Au6Pd2Sn3Sb (Pmm2)
functional: MACE-MPA-0 (machine-learned potential)
conventional cell volume (Z = 1): 275.6 Å³
volume per atom: 22.97 Å³

Ga3SbN2As2 (Pm)
functional: DFT (PBEsol)
cell volume V (Z = 1): 145.1 Å³

Fe4Ni (I4/m)
functional: EAM (force field)
unit cell volume: 114.4 Å³
number of atoms in the cell: 10

Al4In4Te2Se3S3 (P3m1)
functional: DFT (LDA)
cell volume V: 417.6 Å³
number of formula units Z: 1